Within PBEsol, Cu$_{2}$TlAlSe$_{4}$ (space group No. 121) is found to have a unit cell volume of 369.9 Å³ and a number of formula units Z of 2.

Within GFN1-xTB (tight binding), Si$_{2}$CGe (space group No. 115) is found to have a unit cell volume (Z = 1) of 65.23 Å³ and a volume per atom of 16.31 Å³.

BiGaTeO$_{6}$ (space group No. 149) was studied in HSE06, where its unit cell volume equals 115.3 Å³, its number of formula units Z equals 1 and its volume per atom equals 12.81 Å³.

Within MACE-MPA-0 (machine-learned potential), Sb$_{2}$ScAlO$_{6}$ (space group No. 160) is found to have a unit cell volume (hexagonal axes) of 408.0 Å³ and a number of atoms in the cell of 30.

Within r2SCAN+rVV10, In4Te4SeS (space group Pc) is found to have a unit cell volume of 668.6 Å³, a number of formula units Z of 2 and a volume per atom of 33.43 Å³.

beta-MoGe$_{2}$ was studied in HSE06, where its unit cell volume equals 89.03 Å³ and its number of formula units Z equals 2.

BaAg$_{4}$Sb$_{2}$ (space group No. 136) was studied in WC, where its unit cell volume (14 atoms) equals 329.5 Å³.

Within r2SCAN, Ti$_{5}$Mo$_{3}$ (space group No. 166) is found to have a unit cell volume (hexagonal axes) of 388.3 Å³ and a number of formula units Z of 3.